DFT results

1. trigonal NiRh₂Ge₃ (P3̄m1): PBEsol density of states within about 0.2 eV of the Fermi level 0.528 states/eV per atom
2. tetragonal Nb₈Mo (I4/mmm): HSE12s computed band gap 0.0 eV
3. orthorhombic LiCaSb(001) (Pnma), film thickness 4.1 Å: PET-MAD-S 1.6 (machine-learned potential) surface energy 0.7 J/m2
4. Gd2S3-type Y2O3 (Pnma), N on O's site, site 4c at 0.13 0.25 0.78: HSE06 (remark: further charges may be stable) transition level above valence band (+3/+2) 0.70 eV, transition level below conduction band (+3/+2) 3.57 eV, transition level above valence band (+2/+1) 1.21 eV, transition level below conduction band (+2/+1) 3.06 eV, transition level above valence band (+1/-1) 2.03 eV, transition level below conduction band (+1/-1) 2.24 eV